Calculated properties

monoclinic NbWSi4 (niobium tungsten silicide) (C2/m, monoclinic) | PET-OMAD-S (machine-learned potential) | cell volume V (12 atoms) 166.7 Å³
triclinic (NH4)2K10NaZn6RhF28 (P1, triclinic) | r2SCAN+rVV10 | cell volume V 703.4 Å³ | number of atoms in the cell 56
orthorhombic W2ReRh3 intermetallic (Pmma, orthorhombic) | r2SCAN | cell volume V (12 atoms) 172.9 Å³
orthorhombic PaGeV2O8 (Cmm2, orthorhombic) | r2SCAN+U | unit cell volume 266.9 Å³ | number of atoms in the cell 24
ZrMnFe (Amm2) | r2SCAN | cell volume V 375.1 Å³ | number of formula units Z 8
hexagonal Pt3Rh intermetallic (P63/mmc, hexagonal) | PET-OMat-S (machine-learned potential) | unit cell volume 122.5 Å³ | number of formula units Z 2
trigonal KNaGe2As2 (P3m1, trigonal) | HSE06 | unit cell volume (6 atoms) 152.4 Å³ | volume per atom 25.40 Å³
rock-salt AgBr | SevenNet-0 (machine-learned potential) | conventional cell volume 200.7 Å³ | number of atoms in the cell 8
Sc2PBr3 (P4/mmm) | MACE-MPA-0 (machine-learned potential) | unit cell volume (6 atoms) 153.6 Å³
monoclinic InBr3 (indium bromide) (C2/m, monoclinic) | HSE06+D3 | unit cell volume 522.4 Å³ | number of atoms in the cell 16
VWGe2Si2 (P4/mmm) | PET-OMAD-S (machine-learned potential) | unit cell volume (6 atoms) 82.48 Å³
tetragonal CuVMoI6 (copper vanadium molybdenum iodide) (P42/m, tetragonal) | r2SCAN+U+rVV10 | unit cell volume (Z = 2) 623.0 Å³ | volume per atom 34.61 Å³
IrPt7Si4 (P-43m) | r2SCAN | unit cell volume 183.0 Å³ | number of atoms in the cell 12 | volume per atom 15.25 Å³
Mg4Pd2Cu (R-3m) | r2SCAN | unit cell volume (hexagonal axes) 366.7 Å³ | number of formula units Z 3
tetragonal ScPt2Ga intermetallic (P4/mmm, tetragonal) | HSE12 | unit cell volume (Z = 1) 64.65 Å³
hexagonal ScTaW2C4 (scandium tantalum tungsten carbide) (P63mc, hexagonal) | PBEsol | unit cell volume 171.8 Å³ | number of atoms in the cell 16 | volume per atom 10.74 Å³